InGaAs₂(110) covered by Au
functional: r2SCAN
areal energy density of the interface: 0.526 J/m2

Sr₂AuN (Cmcm)
functional: r2SCAN
Sr–N nearest-neighbor distance: 2.57 Å
dNN(Au–Au): 3.03 Å

LaMgAg₂Al₂ (P-3m1)
functional: r2SCAN
mean imaginary part of the interband dielectric function from 800 to 2500 nm: 32

Mg5Ga6 (P63/mcm)
functional: r2SCAN
volume per atom: 19.3 A^3/atom

GaAlPSb (P3m1), neutral Al vacancy (next to 1 P and 3 Sb), 48-atom cell
functional: HSE06
remark: doubtful
net spin magnetization integrated over the cell: 0.500 μB
maximum local spin moment: 0.029 μB

ordered Sr₀.₈Ca₀.₂Te (I4/mmm)
functional: PET-OMat-S (machine-learned potential)
softest optical mode frequency at q = 0 (negative if unstable): 30.72 1/cm
mean phonon thermal conductivity κph at a temperature of 300 K: 5.109 W/m-K
in-plane (⊥ c) lattice thermal conductivity at 300 K: 5.703 W/m-K
isotropic average of the lattice thermal conductivity tensor at 300 K in the absence of isotopic disorder: 5.211 W/m-K

Tl₂TcF₆ (P-3m1)
functional: r2SCAN
mean Tl on-site force constant: 27 N/m
mean Tc on-site force constant: 635 N/m
mean F on-site force constant: 117 N/m

C₂H₉Cl₂NNiO₄ (P2₁)
functional: HSE06
magnitude of the largest Ni magnetic moment within atomic spheres: 1.72 μB

ZnAl₄As₄Se (R3m), electrons as charge carriers
functional: HSE06 + spin-orbit coupling
peak thermoelectric power factor per relaxation time at 300 K: 8.9 ×10¹⁰ W/(m K² s)
peak thermoelectric power factor per relaxation time at 600 K: 22 ×10¹⁰ W/(m K² s)
peak thermoelectric power factor per relaxation time at 900 K: 36 ×10¹⁰ W/(m K² s)

Sb2Se2S (R3m)
functional: rev-vdW-DF2
G_VRH: 23.84 GPa
polycrystalline Young's modulus (Hill): 59.08 GPa
elastic constant C11: 90.01 GPa
elastic constant C12: 26.78 GPa
elastic constant C13: 22.50 GPa

CuAsS2 (Pnma)
functional: r²SCAN + spin-orbit coupling
remark: The undoped crystal's own electrons and holes change the coefficient by 10 μV/K or more up to 10¹⁹ per cm³ at 600 K and up to 10²⁰ at 900 K, and the second set's often at heavier doping and lower temperature too. Those values, of which some even have their sign reversed, hang on the gap, and on giving electrons and holes the same relaxation time. r2SCAN usually makes a gap too narrow
undoped Seebeck coefficient at 300 K: -354 uV/K
undoped Seebeck coefficient at 600 K: -265 uV/K
undoped Seebeck coefficient at 900 K: -214 uV/K

ordered MgS₀.₂₅Te₀.₇₅ (Amm2)
functional: LDA
softest optical mode frequency at q = 0 (negative if unstable): 37.10 1/cm
mean clamped-ion dielectric constant: 5.433
mean long-wavelength refractive index: 2.331

LaOI (P4/nmm)
functional: r²SCAN+U ΔSCF, scaled to measurement
estimated energy of the first Ce³⁺ 4f–5d absorption band: 3.26 eV

Na₄Ag₂SbP (Amm2)
functional: r2SCAN
electron occupation of the 4d subshell per silver atom: 9.8
occupied Ag 4d band center relative to the valence band maximum: -4.41 eV
electron occupation of the 5s subshell per antimony atom: 1.7
occupied Sb 5s band center relative to the valence band maximum: -8.62 eV
electron occupation of the 5p subshell per antimony atom: 4.5
occupied Sb 5p band center relative to the valence band maximum: -1.41 eV

CsLi₂TeBr (I4mm)
functional: PET-OMAD-S (machine-learned potential)
heat of formation: -1.33 eV atom⁻¹

LaCe(AsO₄)₂ (I-4m2)
functional: r²SCAN+U
electron effective mass: 22.00 m_e